NpBi [Fm-3m]
functional: PBEsol+SOC
magnetic moment per atom: 1.80 μB per atom

Sc8IrCu2 [C2/m]
functional: r2SCAN meta-GGA
magnetic moment per atom: 0.00 μB per atom

Na4MnNp3N8 [P-1]
functional: r2SCAN meta-GGA
magnetic moment per atom: 0.38 μB per atom

Rh2AlPb [P4/mmm]
functional: r2SCAN meta-GGA
magnetic moment per atom: 0.00 μB per atom

Sr3WP4 [P21/c]
functional: r2SCAN meta-GGA
magnetic moment per atom: 0.00 μB per atom

Co2Pd8Ga [C2/m]
functional: DFT (PBEsol)
magnetic moment per atom: 0.51 μB per atom

Ba6Ti4O13(O2) [P4/nmm]
functional: r2SCAN+U+rVV10
magnetic moment per atom: 0.00 μB per atom

Ti3AuSb5 [P-1]
functional: r2SCAN+rVV10
remark: the magnetic order is undecided
magnetic moment per atom: 0.03 μB per atom